First-principles data

Compound; Space group; Theory; Remark; Result
AgAl2AsSe2; #119; PBEsol; -; "conventional cell volume 284.5 Å³; number of formula units Z 2"
HfN4Ti2; #62; r2SCAN; -; conventional cell volume (Z = 4) 292.6 Å³
La2Ni5Sc3; #25; r2SCAN; -; unit cell volume (Z = 8) 1464 Å³
AlCsO2; #227; PBEsol; -; "unit cell volume 535.5 Å³; number of atoms in the cell 32"
rock-salt CdS; -; rev-vdW-DF2; -; "unit cell volume 167.1 Å³; number of atoms in the cell 8"
WRe3C2; P-6m2; r2SCAN; -; unit cell volume (Z = 1) 70.26 Å³
Cu3Ag2Cd; Cmmm; MACE-MPA-0 (machine-learned potential); doubtful: it relaxed to a cell whose proportions differ from the given one's by over 8%; "conventional cell volume 372.1 Å³; number of formula units Z 4"
SrAl2ZrO6; I-42m; r2SCAN; -; "unit cell volume 202.8 Å³; number of atoms in the cell 20"
MoS8TaVZr; #25; HSE06+D3(BJ); -; "conventional cell volume 217.7 Å³; number of formula units Z 1; volume per atom 18.14 Å³"
Ca3Si2Zn; #62; r2SCAN; -; "unit cell volume (Z = 4) 598.1 Å³; volume per atom 24.92 Å³"
C10H15N3S8; P1; r2SCAN+D3(BJ); -; "unit cell volume 457.0 Å³; number of atoms in the cell 36"
HgMg2SeTe2; #44; PBEsol; -; "unit cell volume 378.0 Å³; number of atoms in the cell 12"
ScInS2; P63/mmc; PBEsol; -; "unit cell volume 170.9 Å³; number of formula units Z 2"
BiInS2; C2/m; r2SCAN+rVV10; -; "cell volume 425.8 Å³; number of formula units Z 4"
CdMn6CrO12; R-3; PBE+U; -; "conventional cell volume (hexagonal axes) 628.8 Å³; number of formula units Z 3; volume per atom 10.48 Å³"
C14H18Br2N2; #1; r2SCAN+rVV10; -; unit cell volume (36 atoms) 362.9 Å³
BiSbTe3; R3m; PET-MAD-S 1.6+D3(BJ) (machine-learned potential); -; "unit cell volume (hexagonal axes) 508.6 Å³; number of formula units Z 3; volume per atom 33.91 Å³"
ordered AlP0.6As0.4; #5; PBEsol; -; volume of the unit cell (20 atoms) 429.1 Å³
BaMg2Ge2; Fmmm; HISS; -; "cell volume V 490.3 Å³; number of atoms in the cell 20; volume per atom 24.52 Å³"
Hg2SSe; #8; PET-OMAD-S (machine-learned potential); -; "unit cell volume 432.1 Å³; number of formula units Z 4"
BaGa3Sr; #63; r2SCAN; -; "unit cell volume (Z = 4) 595.8 Å³; volume per atom 29.79 Å³"
GeLi2Se4Zn; #121; PBEsol+U; -; cell volume (16 atoms) 362.4 Å³
NaLiPbO3; C2/c; r2SCAN; -; "unit cell volume 285.4 Å³; number of formula units Z 4"
GaNi2Ta; #123; PET-OMat-S (machine-learned potential); -; "conventional cell volume 53.14 Å³; number of formula units Z 1; volume per atom 13.29 Å³"